Crystal & Symmetry & Functional & Remark & Result \\
\hline
GaSe$_2$ & P$\bar{1}$ & r²SCAN+rVV10 & - & elastic modulus c$_{24}$ -3.5 GPa; elastic modulus c$_{25}$ -4.9 GPa; elastic modulus c$_{26}$ 0.2 GPa; elastic modulus c$_{34}$ 11.0 GPa; elastic modulus c$_{35}$ -19.9 GPa; elastic modulus c$_{36}$ -1.7 GPa \\
GaZn$_2$CoBa & P4/mmm & r²SCAN & - & elastic modulus c$_{11}$ 165 GPa; elastic modulus c$_{12}$ 13.1 GPa; elastic modulus c$_{13}$ 7.4 GPa; elastic modulus c$_{33}$ 183 GPa; elastic modulus c$_{44}$ 21.0 GPa; elastic modulus c$_{66}$ 25.7 GPa \\
WTa$_2$S$_6$ & C2/m & r²SCAN+rVV10 & - & elastic modulus c$_{44}$ 33.7 GPa; elastic modulus c$_{55}$ 47.8 GPa; elastic modulus c$_{66}$ 19.6 GPa; elastic modulus c$_{15}$ 23.6 GPa; elastic modulus c$_{25}$ 5.4 GPa; elastic modulus c$_{35}$ 41.0 GPa \\
AgPdHf & P4/nmm & r²SCAN & - & elastic modulus c$_{11}$ 192 GPa; elastic modulus c$_{12}$ 148 GPa; elastic modulus c$_{13}$ 100 GPa; elastic modulus c$_{33}$ 256 GPa; elastic modulus c$_{44}$ 62.9 GPa; elastic modulus c$_{66}$ 111 GPa \\
NiCuSe$_4$ & C2/m & r²SCAN & elastically unstable & elastic modulus c$_{46}$ -2.7 GPa \\
Eu2Ti2O7 & Fd-3m & r²SCAN & - & elastic modulus c$_{11}$ 328 GPa; elastic modulus c$_{12}$ 123 GPa; elastic modulus c$_{44}$ 103 GPa \\
C9H21Bi & Pc & r²SCAN+rVV10 & - & elastic modulus c$_{44}$ 3.5 GPa; elastic modulus c$_{55}$ 7.8 GPa; elastic modulus c$_{66}$ 6.1 GPa; elastic modulus c$_{15}$ -0.7 GPa; elastic modulus c$_{25}$ -0.7 GPa; elastic modulus c$_{35}$ 0.2 GPa \\
Pd$_2$Ni$_2$TiZr$_2$As$_4$ & Pm & r²SCAN & - & elastic modulus c$_{11}$ 200 GPa; elastic modulus c$_{12}$ 107 GPa; elastic modulus c$_{13}$ 92.2 GPa; elastic modulus c$_{22}$ 205 GPa; elastic modulus c$_{23}$ 104 GPa; elastic modulus c$_{33}$ 263 GPa \\
In$_4$CoCa & Pmma & r²SCAN & - & elastic modulus c$_{11}$ 113 GPa; elastic modulus c$_{12}$ 37.6 GPa; elastic modulus c$_{13}$ 32.9 GPa; elastic modulus c$_{22}$ 89.6 GPa; elastic modulus c$_{23}$ 38.2 GPa; elastic modulus c$_{33}$ 95.4 GPa \\
Cu$_4$Dy$_3$Ge$_4$ & Immm & r²SCAN & - & elastic modulus c$_{11}$ 212 GPa; elastic modulus c$_{12}$ 73.2 GPa; elastic modulus c$_{13}$ 54.0 GPa; elastic modulus c$_{22}$ 189 GPa; elastic modulus c$_{23}$ 55.0 GPa; elastic modulus c$_{33}$ 218 GPa \\
C$_{17}$H$_{13}$FO$_2$ & P$\bar{1}$ & r²SCAN+rVV10 & - & elastic modulus c$_{45}$ 1.5 GPa; elastic modulus c$_{46}$ 2.6 GPa; elastic modulus c$_{56}$ 2.0 GPa \\
SnY$_6$Te$_3$Se$_2$ & C2/m & r²SCAN+rVV10 & - & elastic modulus c$_{46}$ 25.0 GPa \\
Hg$_2$SiF$_5$ & Cm & r²SCAN+rVV10 & - & elastic modulus c$_{11}$ 64.0 GPa; elastic modulus c$_{12}$ 25.9 GPa; elastic modulus c$_{13}$ 12.3 GPa; elastic modulus c$_{22}$ 35.6 GPa; elastic modulus c$_{23}$ 24.3 GPa; elastic modulus c$_{33}$ 29.1 GPa \\
LaFeGe2 & P-1 & r²SCAN & - & elastic modulus c$_{45}$ -0.2 GPa; elastic modulus c$_{46}$ -2.2 GPa; elastic modulus c$_{56}$ 3.1 GPa \\
Ga$_4$Ni$_3$Y & P4/mmm & r²SCAN & - & elastic modulus c$_{11}$ 180 GPa; elastic modulus c$_{12}$ 73.1 GPa; elastic modulus c$_{13}$ 106 GPa; elastic modulus c$_{33}$ 161 GPa; elastic modulus c$_{44}$ 45.2 GPa; elastic modulus c$_{66}$ 32.7 GPa \\
BiPd2F8 & C2/m & r²SCAN+rVV10 & - & elastic modulus c$_{46}$ 3.5 GPa \\